DFT results

With r²SCAN+U+rVV10 shifted to the HSE06 gap, we obtain for Rb3MnCl6 (space group P21/c) a long-wavelength index of refraction of 1.70, an ε$_{inf}$ of 2.89, a refractive index at 589 nm of 1.75, an optical birefringence (λ → ∞) of 0.081, a Δn(589 nm) of 0.110 and a lowest photon energy with direct absorption coefficient α$_{dir}$ ≥ 1 μm⁻¹ of 1.86 eV.